Simulation summary

1. tetragonal Na2Rb2TeSe [#99]: r2SCAN+rVV10 energy above hull 11 meV/atom, cohesive energy 2.77 eV/atom, density 3.50 g/cm³, formation energy with spin-orbit coupling -1.244 eV/atom
2. monoclinic AlLiAs2O7 [#5]: r²SCAN isochoric specific heat at 298 K 0.639 J/(g K)
3. monoclinic TeSeO4 [#9], interstitial hydrogen atom (H_i), in the growth that favours it most: r2SCAN with HSE06 band edges formation energy with Fermi level in mid gap 0.86 eV
4. rhombohedral YSb5O12 [#166]: HSE calculated least direct gap 4.93 eV, calculated band gap with spin-orbit coupling 4.66 eV, calculated least direct gap with spin-orbit coupling 4.92 eV